At the r²SCAN+rVV10 level, BiSb$_{3}$ in R-3m shows a hyperbolic window width of 0.00 eV and an absorptive part ε$_{2}$ of the interband dielectric function averaged from 800 to 2500 nm of 62. According to WC, a (100)-cut slab of Au$_{5}$Cu (~10 Å thick, outermost Au replaced by Zn) has a calculated band gap of 0.00 eV. At the r2SCAN level, La$_{4}$Cu$_{3}$Au in Pmm2 shows an incompressibility K of 53.6 GPa. According to LDA, LiAgAlGaS$_{4}$ in I-4 has a mean clamped-ion dielectric constant of 5.596, a directionally averaged long-wavelength refractive index of 2.366 and a refractive index difference n$_{e}$ − n$_{o}$ of 0.019. At the PBEsol level, YZr$_{5}$In$_{6}$ (001) in Immm (6.7 Å slab) shows a surface formation energy of 1.50 J/m². According to r²SCAN+rVV10, Cu$_{2}$CdSnTe$_{2}$Se$_{2}$ in Fmm2 (at T = 300 K) has a median mean free path of heat-carrying phonons of 97 nm, a thermal-conductivity-weighted median phonon group velocity of 1.8 km s⁻¹ and a median phonon lifetime (heat-carrying modes) of 51 ps. At the PBEsol level, hexagonal Be4MgBa in P6/mmm, No. 191 shows a mean atomic volume of 17.2 Å^3/atom. According to r2SCAN, BaIn$_{2}$O$_{4}$ in Pnma has a Bader partial charge averaged over Ba sites of 1.54 e, a Bader partial charge averaged over In sites of 1.90 e and a Bader partial charge averaged over O sites of -1.33 e. According to r²SCAN+rVV10, ZrSn$_{2}$Cl$_{8}$ in C2/m has an energy above the convex hull of 34 meV per atom, an E$_{coh}$ per atom of 3.74 eV atom⁻¹, a density of 3.35 g/cm³ and a heat of formation with spin-orbit effects included of -1.607 eV atom⁻¹. At the r²SCAN+U level, CrSnF$_{5}$ in Immm shows an energy above the convex hull of 75 meV per atom, a density of 3.98 g/cm³ and a heat of formation with spin-orbit effects included of -2.696 eV atom⁻¹. According to r²SCAN + SOC, Zr$_{8}$VSn$_{2}$ in Immm has a MAE per unit volume of 0.12 MJ/m³ and a magnetocrystalline anisotropy (MCA) of 0.18 meV per magnetic atom. According to r2SCAN, InB$_{3}$O$_{6}$ (010) in Ibam has a surface formation energy of 0.57 J/m². According to r2SCAN, the (10-10) surface of V2CP MAX phase in P63/mmc (ending in P (out of V2P) over 2 V (out of V2P) and 2 C) has a mean of the two principal surface stresses (tension positive) of 2.2 N/m. At the r2SCAN level, Sc4NiIn12 in Im-3m shows a calculated band gap of 0.00 eV. According to r2SCAN, monoclinic UCu2Na2S4 in C2/m, No. 12 has a m$_{e}$* (DOS) of 9.5 m0, a CB effective density of states at 300 K of 7.4e+20 cm⁻³, an E(next same-spin CB) − E(lowest CB) of 0.12 eV, a m$_{h}$* of 1.5 m0, a m$_{dh}$* of 5.7 m0 and an effective valence band density of states (300 K) of 3.4e+20 cm⁻³. According to r²SCAN+U, Sr$_{4}$CrMoO$_{8}$ in C2/m (at T = 300 K) has a 100 × F$_{cubic}$/F$_{harmonic}$ at classical thermal displacements of 15, a percentage contribution of four-phonon processes to the scattering of heat-carrying phonons of 10 and a coherence contribution to lattice thermal conductivity in percent of 8. At the r²SCAN with HSE06 band edges level, the silicon self-interstitial (Si$_\text{i}$) in CaMgSi in Pnma (optimal growth conditions for forming the defect) (remark: further charges may be stable) shows a defect formation energy of the +2 charge state for E$_{F}$ at the valence band edge of 2.49 eV, a defect formation energy of the +1 charge state for E$_{F}$ at the valence band edge of 2.38 eV and a defect formation energy of the 0 charge state for E$_{F}$ at the valence band edge of 2.38 eV. At the HSE06 level, B on Be's site next to Li on Be's site in wurtzite BeO in P63mc shows an association energy ((B$_\text{Be}$–Li$_\text{Be}$)$^{+}$ formed from B$_\text{Be}^{+}$ + Li$_\text{Be}^{0}$, energy released on pairing) of 0.26 eV, an association energy ((B$_\text{Be}$–Li$_\text{Be}$)$^{0}$ formed from B$_\text{Be}^{+}$ + Li$_\text{Be}^{-}$, energy released on pairing) of 0.83 eV and an association energy ((B$_\text{Be}$–Li$_\text{Be}$)$^{2-}$ formed from B$_\text{Be}^{-}$ + Li$_\text{Be}^{-}$, energy released on pairing) of -0.21 eV. At the r²SCAN+rVV10 with HSE06 band edges level, a silver-on-barium antisite (Ag$_\text{Ba}$) in BaAgScSe$_{3}$ in P2$_{1}$/m (optimal growth conditions for forming the defect) shows a formation energy ΔE$_{f}$ with the Fermi level at the center of the bandgap of 0.47 eV. At the r²SCAN+rVV10 with HSE06 band edges level, a vacancy on the beryllium sublattice (V$_\text{Be}$) in CdBeTe$_{2}$ in I-42d (optimal growth conditions for forming the defect) (remark: further charges may be stable) shows a formation energy ΔE$_{f}$ with the Fermi level at the center of the bandgap of 0.06 eV. At the r2SCAN level, Ca$_{3}$TiTa$_{3}$N$_{8}$ in R-3m shows a ΔH$_{f}$ of -1.46 eV atom⁻¹. At the r2SCAN level, SmCo2B2 in I4/mmm shows an absorptive part ε$_{2}$ of the interband dielectric function averaged from 800 to 2500 nm of 23. According to r²SCAN+rVV10, Sr$_{5}$Sb$_{3}$F in I4/mcm has a bulk-to-shear modulus ratio of 1.48, a speed of sound (longitudinal) of 3.87 km s⁻¹, a v$_{t}$ of 2.31 km s⁻¹, an average speed of sound of 2.55 km s⁻¹, a T$_{D}$ of 238 K and a κ$_{L}$,min of 0.46 W/(m K). According to r2SCAN, Nb4VMo5 in P4/mmm has an elastic shear modulus of 70.6 GPa, an elastic modulus of 192 GPa, a Poisson's ratio σ of 0.36, a density of 9.25 g/cm³, an incompressibility K of 228 GPa and an elastic anisotropy index Aᵁ of 1.1.